[DFT-HSE06] BiLi9Sb2 [Immm]: first-shell Li bond distance (max.) = 3.356 Å